Calculated properties

We ran MEAM (force field) on body-centered cubic magnesium and found that its volume of the unit cell is 45.66 Å³ and its number of atoms in the cell is 2.